Simulation summary

When Sn₇Ru₅ in I4mm is calculated with r2SCAN, the bulk modulus is 143 GPa.
We ran r²SCAN+U on CrMgAgF₆ in P3̄1c and found that its mean on-site interatomic force constant (IFC) for Ag is 53 N/m, its mean on-site interatomic force constant (IFC) for Mg is 193 N/m, its mean on-site interatomic force constant (IFC) for Cr is 466 N/m and its mean on-site interatomic force constant (IFC) for F is 131 N/m.
When a sheet of Mo₂Se₃Te in C2/m (layer count 2) is calculated with HSE06+D3, the energy of cleavage is 0.36 J/m².
We ran r²SCAN with HSE06 band edges on a Hᵢ center in GaAgSiS₄ in I4̄ (in the growth regime where the defect forms most readily) and found that its defect formation energy with EF halfway between the VBM and CBM is 1.68 eV.